DFT results

Within DFT (PBE), PdAg2 (space group Immm) is found to have a unit-cell volume (Z = 2) of 101.2 Å³.